Calculated properties

* Pr2Tl (Pmmn): r²SCAN shear modulus 20.0 GPa, Young's modulus 52.8 GPa, Poisson ratio 0.32, density 8.44 g/cm³, hydrostatic bulk modulus 47.8 GPa, universal anisotropy index 0.65
* K2Co(SeO4)2·6H2O (#14): r²SCAN+U shear modulus 10.7 GPa, Young's modulus 28.3 GPa, Poisson ratio 0.32, density 2.57 g/cm³, hydrostatic bulk modulus 26.4 GPa, universal anisotropy index 0.39 [experimental value: density = 2.514 g/cm³ (monoclinic)]
* Y2Pd7Al12 intermetallic (#174): r²SCAN shear modulus 51 GPa, Young's modulus 135 GPa
* bismuth indium telluride BiIn2Te3 (#164): r²SCAN+rVV10 shear modulus 18 GPa, Young's modulus 47 GPa
* Nb2NiSe2S4 (C2/m): r²SCAN+rVV10 shear modulus 24.6 GPa, Young's modulus 62.1 GPa, Poisson ratio 0.26, density 4.95 g/cm³, hydrostatic bulk modulus 33.1 GPa, universal anisotropy index 3.8
* strontium titanium vanadium oxide Sr3Ti2VO9 (#12): r²SCAN+U shear modulus 117 GPa, Young's modulus 289 GPa, Poisson ratio 0.24, density 5.18 g/cm³, hydrostatic bulk modulus 182 GPa, universal anisotropy index 0.01
* IrBi2 intermetallic (#14): r²SCAN+rVV10 shear modulus 58.2 GPa, Young's modulus 148 GPa, Poisson ratio 0.27, density 13.7 g/cm³, hydrostatic bulk modulus 106 GPa, universal anisotropy index 0.66
* Rh5AuIn4 intermetallic (#123): r²SCAN shear modulus 65.9 GPa, Young's modulus 176 GPa, Poisson ratio 0.33, density 11.9 g/cm³, hydrostatic bulk modulus 175 GPa, universal anisotropy index 0.92
* SrCu3O4 (P4/mmm): r²SCAN shear modulus 46.2 GPa, Young's modulus 120 GPa, Poisson ratio 0.30, density 5.35 g/cm³, hydrostatic bulk modulus 71.5 GPa, universal anisotropy index 4.8
* Bi24Sb2O41 (#16): r²SCAN shear modulus 29 GPa, Young's modulus 75 GPa
* Sc4TeSe2 (#63): r²SCAN shear modulus 31.7 GPa, Young's modulus 84.0 GPa, Poisson ratio 0.32, density 4.97 g/cm³, hydrostatic bulk modulus 79.1 GPa, universal anisotropy index 0.81
* Sc4As3Se (#221): r²SCAN shear modulus 64 GPa, Young's modulus 156 GPa
* vanadium oxide VO2 (#61): r²SCAN shear modulus 81 GPa, Young's modulus 208 GPa
* silver magnesium tin selenide AgMg2SnSe4 (#121): r²SCAN+rVV10 shear modulus 5.4 GPa, Young's modulus 15.7 GPa, Poisson ratio 0.44, density 4.41 g/cm³, hydrostatic bulk modulus 47.4 GPa, universal anisotropy index 1.0
* nickel vanadium oxide NiV9O15 (#2): r²SCAN+U shear modulus 89.0 GPa, Young's modulus 236 GPa, Poisson ratio 0.33, density 5.00 g/cm³, hydrostatic bulk modulus 225 GPa, universal anisotropy index 0.02
* SrAg2SiF8 (#10): r²SCAN shear modulus 15.0 GPa, Young's modulus 40.8 GPa, Poisson ratio 0.36, density 4.71 g/cm³, hydrostatic bulk modulus 43.1 GPa, universal anisotropy index 2.1